| Compound | Space group | Functional | Result |
|---|---|---|---|
| monoclinic Cu2BeSiTeSe3 | Cm | PBEsol | unit cell volume 330.0 Å³; number of atoms in the cell 16 |
| wurtzite indium phosphide | - | PBE | unit cell volume (Z = 2) 105.8 Å³; volume per atom 26.44 Å³ |